DFT results

Compound & Space group & Case & Functional & Remark & Result \\
\hline
zinc telluride & P6$_{3}$mc & interstitial Zn & DD-RSH-CAM & further charges may be stable & E(2+/+) - E$_{VBM}$ 1.22 eV; E$_{CBM}$ - E(2+/+) 1.59 eV; E(+/0) - E$_{VBM}$ 1.45 eV; E$_{CBM}$ - E(+/0) 1.37 eV \\
S$_{5}$SeSr$_{6}$ & C2/m & Li substitutional on Sr, site 8j at 0.25 0.33 0.75 & DD-RSH-CAM & further charges may be stable & E(3+/−) - E$_{VBM}$ 0.92 eV; E$_{CBM}$ - E(3+/−) 3.23 eV \\
2H-tungsten diselenide & - & Ru interstitial defect & DD-RSH-CAM & - & E(2+/+) - E$_{VBM}$ 0.15 eV; E$_{CBM}$ - E(2+/+) 1.36 eV; E(+/0) - E$_{VBM}$ 0.81 eV; E$_{CBM}$ - E(+/0) 0.71 eV; E(0/−) - E$_{VBM}$ 1.23 eV; E$_{CBM}$ - E(0/−) 0.28 eV \\
K4Er3ScO8 & R-3m & Zr on Er's site & r2SCAN with HSE06 band edges & further charges may be stable; 4f levels left out & E(+/0) - E$_{VBM}$ 4.61 eV; E$_{CBM}$ - E(+/0) 0.89 eV \\
BaIn$_{2}$Se$_{4}$ & Fddd & vacancy on the In sublattice, site 32h at 0.09 0.3 0.25 & hybrid DFT (HSE06) & further charges may be stable & E(2+/+) - E$_{VBM}$ 0.25 eV; E$_{CBM}$ - E(2+/+) 2.42 eV; E(+/−) - E$_{VBM}$ 1.38 eV; E$_{CBM}$ - E(+/−) 1.29 eV; E(−/3−) - E$_{VBM}$ 1.92 eV; E$_{CBM}$ - E(−/3−) 0.75 eV \\
non-crystalline Si$_{36.36}$N$_{18.18}$O$_{45.45}$ (at.%) & - & H substitutional on N, mean over sites & hybrid DFT (HSE06) & this method failed its lab check in oxides; a learned potential made the glass; HSE06 spreads holes too much in silica & E(2+/+) - E$_{VBM}$ 2.11 eV; E$_{CBM}$ - E(2+/+) 3.35 eV; E(+/0) - E$_{VBM}$ 1.63 eV; E$_{CBM}$ - E(+/0) 3.83 eV; E(2+/0) - E$_{VBM}$ 1.87 eV; E$_{CBM}$ - E(2+/0) 3.59 eV \\
amorphous La2Si2O7 & - & interstitial Na, mean over sites & DFT (r2SCAN) & the same calculation in HSE06 failed its lab check; a learned potential made the glass & E(+/0) - E$_{VBM}$ 4.15 eV \\
double perovskite GeLa$_{2}$MgO$_{6}$ & - & Mg antisite on the La site & hybrid DFT (HSE06) & - & E(+/−) - E$_{VBM}$ 1.04 eV; E$_{CBM}$ - E(+/−) 4.95 eV \\